* (001)-oriented TiSi contact on (111)-oriented silicon, with tellurium substituted for silicon at the interface, 1.95×10¹⁴ per cm²: DFT-HSE06 (remark: the contact is strongly strained; this method puts another site lower; a lone dopant may differ; an idealized interface; the same calculation in r2SCAN failed its lab check) segregation energy (from the interior of Si) -1.24 eV, segregation energy (from the interior of TiSi) -1.11 eV